First-principles data

According to r2SCAN+rVV10, triclinic Au2 K2 S4 Sn1 in P-1 has an energy to give off solid S of 0.42 eV per S atom and a mass that the first step gives off as S of 4.5 %.
According to r2SCAN+rVV10, anti-Ruddlesden-Popper Sr4Sb2O has a density of 4.79 g/cm³, an energy above competing phases of -78 meV/atom and a cohesive energy of 4.16 eV/atom.
According to PBEsol, gray antimony (Sb) has a Drude plasma energy (mean over directions) of 2.486 eV, a Drude plasma energy (in the basal plane) of 2.704 eV, a Drude plasma energy (along c) of 1.979 eV, a resistivity times mean free path, ρλ (mean over directions) of 72.75 10⁻¹⁶ Ω m² and a resistivity times mean free path, ρλ (in the basal plane) of 67.09 10⁻¹⁶ Ω m².
At the r2SCAN level, yavapaiite-type BaSn(PO4)2 shows a density of 4.34 g/cm³, an energy above competing phases of -29 meV/atom and a cohesive energy of 5.49 eV/atom. In experiments on BaSn(PO4)2 (C2/m), the density is 4.369 g/cm³ (single crystal, 298 K, X-ray density, single-crystal X-ray diffraction).
According to PBE, cubic La1 Li2 Sb1 in Fm-3m has an energy of formation of -0.52 eV/atom.
At the HSE06 level, cubic Au1 Ra2 Sb1 in Fm-3m shows a calculated least direct gap of 1.37 eV.
According to r2SCAN, orthorhombic Co1 H1 O2 in Pmn21 has a density of 5.60 g/cm³, an energy above competing phases of 14 meV/atom and a cohesive energy of 4.42 eV/atom. Experiment gives Co1 H1 O2 (R-3m) a density of 4.72 g/cm³.
According to r2SCAN, LuTiNbO6 in Cm has a volume of 12.7 Å³/atom.